Computed values

formula & space group & case & functional & theoretical band gap E$_{g}$ [eV] \\
\hline
perovskite TlCoF$_{3}$ & - & - & DFT-HSE06 & 4.76 \\
La$_{2}$PdCu & P4/mmm & - & DFT-r2SCAN & 0.00 \\
SiBr$_{4}$ & I$\bar{4}$2m & P = 4 GPa & HSE06+D3 & 5.07 \\
Na2CaPuO4 & P2/m & - & DFT-HSE06 & 3.46 \\